First-principles data

MgSe4SnZn [I-4]; r2SCAN and r2SCAN+rVV10 (remark: signs depend on the cell's orientation); ions' part of the Pockels coefficient (r41) -1.04 pm/V; ions' part of the Pockels coefficient (r63) -0.11 pm/V; ions' part of the Pockels coefficient (r51) 0.41 pm/V; ions' part of the Pockels coefficient (r13) 0.28 pm/V
HgMg2Se5Zn2 [I-4m2]; r2SCAN and r2SCAN+rVV10 (remark: signs depend on the cell's orientation); ions' part of the Pockels coefficient (r51) 3.33 pm/V; ions' part of the Pockels coefficient (r13) 0.57 pm/V
Mg2CdZn2Te5 [I-4m2]; r2SCAN and r2SCAN+rVV10 (remark: signs depend on the cell's orientation); ions' part of the Pockels coefficient (r13) 0.25 pm/V; ions' part of the Pockels coefficient (r51) 0.07 pm/V
Lu5O12Y3 [I2_12_12_1]; r²SCAN (remark: signs depend on the cell's orientation); ions' part of the Pockels coefficient (r41) -0.10 pm/V; ions' part of the Pockels coefficient (r63) -0.04 pm/V; ions' part of the Pockels coefficient (r52) -0.03 pm/V